Computed values

PET-MAD-S 1.6 (machine-learned potential) predicts that Y3ScGeBiTe2 (Pm) has a volume of the unit cell (8 atoms) of 226.0 Å³. r2SCAN+rVV10 gives ThMnTe3 (Cmcm) a volume of the unit cell (Z = 4) of 588.0 Å³ and a volume per atom of 29.40 Å³.